{"compound": "Mg2Zn5Ge4TeO18", "space_group": "P3, #143", "method": "PBEsol", "unit cell volume [Å³]": 304.2, "number of atoms in the cell": 30}